{"formula": "wurtzite ZnO", "sg": "P63mc", "case": "+2% biaxial strain in the (0001) plane", "xc": "DFT (PBEsol)", "speed of sound (longitudinal, polycrystalline) [km/s]": 5.785, "aggregate shear-wave velocity V_S [km/s]": 2.692, "Debye temperature derived from elastic moduli [K]": 394.1, "lab value": "unstrained ZnO (P63mc): longitudinal speed of sound = 6.4 km/s (300 K); unstrained ZnO (wurtzite, P63mc): transverse speed of sound = 2.857 km/s (single crystal, 298 K, Hill average from single-crystal constants, ultrasonic pulse), Debye temperature = 416 K (extrapolated to 0 K)"}